Pb13Pd2Tl2 (I4/m)
functional: r²SCAN
formation energy: -0.04 eV/atom